First-principles data

K2BrCl in P4/mmm; PET-OMAD-S (machine-learned potential); cell volume per atom: 32.9 Å^3/atom
Ga2NbSbO8 in P2; r2SCAN meta-GGA; cell volume per atom: 10.6 Å^3/atom